DFT results

## BeB12N2 (C2/c), partner: Ag(001)
r²SCAN+rVV10 results
work of adhesion to Ag(001) by r2SCAN+rVV10: 2.62 J/m²